{"formula": "tetragonal CuAl2 (110) on a cubic PtP2 (100) substrate", "xc": "r2SCAN+rVV10 with HSE06 band edges", "remark": "this method failed a lab check: a barrier's change between two metals on one substrate", "electron barrier [eV]": 0.87, "hole barrier [eV]": 0.89}
{"formula": "WS2 monolayer channel with an a-Sn0.6Nb0.4O2.2 dielectric", "xc": "r2SCAN with hybrid band edges", "remark": "a learned potential made the glass; this method failed its lab check", "electron barrier [eV]": -0.591, "hole barrier [eV]": 2.825}
{"formula": "WSe2 monolayer channel with an a-Al0.5Si0.5N1.17 dielectric", "xc": "r2SCAN with hybrid band edges", "remark": "a learned potential made the glass; this method failed its lab check", "electron barrier [eV]": 1.005, "hole barrier [eV]": 1.495}
{"formula": "FeGe on top of Ge (001)", "xc": "r2SCAN with HSE06 band edges", "electron barrier [eV]": 0.58, "hole barrier [eV]": 0.07}